Simulation summary

r2SCAN run on Ga5Rh2 (C2/c, monoclinic) finished: CIE L* = 79, CIELAB red-green coordinate a* = 2, b* coordinate in CIELAB colour space = 2, CIELAB chroma C* = 2
r2SCAN run on Ca6Au5Zn (Immm) finished: ħω_p (intraband, unscreened) = 5.73 eV, minimum principal-axis bare plasma energy ħω_p,min = 5.25 eV, energy of the lowest-lying plasmon = 10.80 eV, −Re(ε)/Im(ε) at a wavelength of 633 nm = 1.7, absorptance averaged over the solar spectrum in the opaque limit = 28 %, luminous transmittance T_lum for a 10 nm thin film = 63 %
HSE06+SOC run on Cd2P4SiSn (I-4, tetragonal), hole transport finished: peak τ-scaled power factor σS²/τ at 300 K = 18 ×10¹⁰ W/(m K² s), peak τ-scaled power factor σS²/τ at 600 K = 51 ×10¹⁰ W/(m K² s), peak τ-scaled power factor σS²/τ at 900 K = 76 ×10¹⁰ W/(m K² s)
r2SCAN run on CoNiV (Cmcm, orthorhombic) finished: mean Co spin magnetic moment including the spin polarization it induces = 1.11 μB
r2SCAN run on BCaKO3 (C2/m, monoclinic) finished: mean atoms-in-molecules (AIM) charge on K = 0.84 e, mean atoms-in-molecules (AIM) charge on Ca = 1.61 e, mean atoms-in-molecules (AIM) charge on B = 2.38 e, mean atoms-in-molecules (AIM) charge on O = -1.61 e
HSE06 run on orthorhombic perovskite O3RhSm (remark: 4f levels left out) finished: calculated minimum direct band gap = 2.40 eV
r2SCAN+rVV10 run on Sn3AsSCl (P21/m) finished: N(E_F) = 0.006 per eV per atom
r2SCAN run on Au8Mg2Sb (C2/m, monoclinic) finished: Au 5d contribution to N(E_F) in states per eV per Au atom = 0.074, Sb 5s contribution to N(E_F) in states per eV per Sb atom = 0.049, Sb 5p contribution to N(E_F) in states per eV per Sb atom = 0.66
r2SCAN+rVV10 run on C8H16CdCl4N6O2 (P-1, triclinic) finished: distance to the convex hull = 142 meV per atom, cohesive energy (E_coh) = 4.25 eV atom⁻¹, ρ = 1.96 g/cc
r2SCAN+rVV10 with HSE06 band edges run on chalcopyrite MgSb2Sn, antisite tin on the antimony sublattice finished: PL band width W(300 K) for electron capture by the 0 state = 0.20 eV
r2SCAN run on O8PbZr3 (I-42m, tetragonal) (remark: signs depend on the cell's orientation) finished: piezoelectric constant e14 = 2.46 C m⁻², piezoelectric constant e36 = 2.33 C m⁻²
PBEsol run on Fe4MnO8Zn (F-43m, cubic) finished: electronic density of states near the Fermi level (within about 0.4 eV) = 0.678 states/eV per atom, spin polarization P close to the Fermi level = -86.65 %, largest on-site spin moment = 3.609 μB
r2SCAN run on Ge2PtSr2 (C2/m, monoclinic) finished: small-sphere absorption in water over the 400–700 nm range = 19 μm²/μm³, small-sphere absorption in water over the 700–1350 nm range = 8.6 μm²/μm³
r2SCAN run on Zn2(O2)(SeO4)2 (P21/c) finished: energy separation to the next valence band of the same spin = 0.00 eV, energy spacing ΔE between the α- and β-spin valence-band tops = 0.41 eV
r2SCAN+rVV10 run on C30H22 (P-1, triclinic) finished: VB1–VB2 splitting = 0.46 eV
r2SCAN run on K2Lu(CO3)(PO4) (P21/m) finished: DOS effective mass m_d* of the conduction band = 0.59 m_0, effective DOS N_c (T = 300 K) = 1.1e+19 per cm³, E_CB2 − E_CB1 = 1.19 eV, hole effective mass m_h* = 36 m_0, DOS effective mass m*_DOS (holes) = 17 m_0, N_v at 300 K = 1.7e+21 per cm³
r2SCAN+U and HSE06 run on V2MoSiO6 (P1) (remark: signs depend on the cell's orientation) finished: piezoelectric matrix element d11 (strain-charge form) = -2.1 pC/N, piezoelectric matrix element d12 (strain-charge form) = 2.2 pC/N, piezoelectric matrix element d13 (strain-charge form) = 0.2 pC/N, piezoelectric matrix element d14 (strain-charge form) = -1.9 pC/N, piezoelectric matrix element d15 (strain-charge form) = 6.4 pC/N, piezoelectric matrix element d16 (strain-charge form) = -6.1 pC/N
GAM run on CrMnPt6 (P4/mmm, tetragonal) finished: electronic density of states near the Fermi level (within about 0.2 eV) = 1.187 states/eV per atom, spin polarization P close to the Fermi level = 43.50 %, largest on-site spin moment = 3.951 μB
PBEsol run on Li2TlGaSe4 (I-42m), +1.5% shear strain between [001] and [110] finished: average electron effective mass = 0.13 m_0
PET-OMat-S (machine-learned potential) run on Al3P2As (P3m1), +1.5% biaxial strain in the (0001) plane finished: total energy per atom referenced to zero strain = 5.098 meV per atom, half-trace of the in-plane stress tensor (compression negative) = 2.450 GPa
r2SCAN run on Tm2NiAs2 (P63/mmc) finished: formation energy per atom = -1.4 eV atom⁻¹
GFN1-xTB (tight binding) run on CGe10SiSn4 (P1, triclinic) finished: volume = 24 Å³ per atom
HSE06+SOC run on orthorhombic strontium zirconium trioxide (Pnma, orthorhombic), hole transport finished: peak τ-scaled power factor σS²/τ at 300 K = 28 ×10¹⁰ W/(m K² s), peak τ-scaled power factor σS²/τ at 600 K = 43 ×10¹⁰ W/(m K² s), peak τ-scaled power factor σS²/τ at 900 K = 50 ×10¹⁰ W/(m K² s)
PBEsol run on AsCdGeSb (Cc, monoclinic), under biaxial strain of +2% in the (100) plane finished: a = 8.683 Å, lattice parameter b = 8.877 Å, lattice parameter c = 7.389 Å, ρ = 5.545 g/cc, average nearest-neighbor distance = 2.567 Å, shortest bond length from Ge to its first coordination sphere = 2.490 Å